At the r2SCAN+U level, Cs2NpBr2Cl4 (I4/mmm, No. 139) shows a volume per atom of 35.8 Å³/atom.